Calculated properties

InCu2Y2 (P4/mbm) by PET-MAD-S 1.6 (machine-learned potential) → cell volume V 212.9 Å³, number of formula units Z 2